Computed values

* ZnGaAsS (R3m): r2SCAN+rVV10, quasi-harmonic to first order, at constant pressure, with the electrons' part, if any CP (r²SCAN, T = 300 K) 92.0 J/(mol K)
* triclinic FeGe₂La (No. 2): r2SCAN energy above the hull (EAH) 45 meV/atom, atomisation energy per atom 4.64 eV/atom, Fermi-level density of states 0.41 per eV per atom, unrenormalized Sommerfeld coefficient γ0 3.84 mJ/(mol K²), D_calc 6.97 g/cm3